Simulation summary

At the LDA level, MgNiAgIn [No. 216] shows a mean density of states in a window of roughly ±0.2 eV centred on EF of 0.387 states/eV per atom and a Fermi velocity averaged over the Fermi surface of 8.851 10⁵ m/s. At the HSE06 level, NiAg₇ [No. 225] shows a mean density of states in a window of roughly ±0.2 eV centred on EF of 0.237 states/eV per atom. At the OFR2 level, Hf5Fe [C2/m] (+0.5% uniaxial strain along [001]) shows a mean density of states in a window of roughly ±0.2 eV centred on EF of 1.048 states/eV per atom. According to OFR2, CoRuNi₂Si₄ [No. 99] (remark: doubtful: the average over energy may be far from the value at the Fermi level itself, and can even change the other way) has a mean density of states in a window of roughly ±0.2 eV centred on EF of 0.430 states/eV per atom. At the r²SCAN+SOC level, PtTe₅ [No. 10] (applied [010]–[100] shear of +2.25%) shows a mean density of states in a window of roughly ±0.2 eV centred on EF of 0.232 states/eV per atom, an E_strain of 1.559 meV per atom and a shear stress of 0.732 GPa. According to rev-vdW-DF2, VPd₂ [No. 71] (biaxially strained by +2% in the (010) plane) has a mean density of states in a window of roughly ±0.2 eV centred on EF of 0.866 states/eV per atom and a Fermi velocity averaged over the Fermi surface of 3.742 10⁵ m/s. According to HISS, the (11-20) surface of IrRhCoNi [R3m] (7.9 Å film) has a mean density of states in a window of roughly ±0.2 eV centred on EF of 0.289 states/eV per atom, a spin polarization near the Fermi level of -9.83 % and a highest spin moment of any atom of 2.308 μ_B. At the PBEsol level, Cu₂HgSnSTe₃ [No. 8] (+3% [010] uniaxial strain, lateral dimensions fixed) shows a mean density of states in a window of roughly ±0.2 eV centred on EF of 0.084 states/eV per atom, an E_strain of 6.202 meV per atom and an applied uniaxial stress (σ > 0 for tension) of 2.482 GPa. At the HSE06 level, the (110) surface of In2GeSTe2 [I4mm] (11.8 Å film) (remark: doubtful) shows a mean density of states in a window of roughly ±0.2 eV centred on EF of 0.225 states/eV per atom. According to PBEsol, ZrW₂MoC₄ [No. 12] has a mean density of states in a window of roughly ±0.2 eV centred on EF of 0.410 states/eV per atom. At the HSE06 level, Ta₃Mo₂ [No. 166] shows a mean density of states in a window of roughly ±0.2 eV centred on EF of 0.549 states/eV per atom, a Voigt–Reuss–Hill shear modulus of 85.76 GPa, an isotropic Young's modulus in the Voigt–Reuss–Hill (VRH) scheme of 229.5 GPa, a stiffness matrix element C11 of 330.1 GPa, a stiffness matrix element C12 of 190.4 GPa and a stiffness matrix element C13 of 192.7 GPa. According to LDA, inverse Heusler Mn₂RuSn [No. 216] (biaxially strained by -1% in the (111) plane) has a mean density of states in a window of roughly ±0.2 eV centred on EF of 1.663 states/eV per atom, a Fermi velocity averaged over the Fermi surface of 1.359 10⁵ m/s, a spin polarization near the Fermi level of -20.53 % and a highest spin moment of any atom of 3.053 μ_B.